Computed values

r2SCAN run on C12 Cr8 La20 Te7 (Fm-3m) finished: magnetic moment = 0.00 Bohr magnetons per atom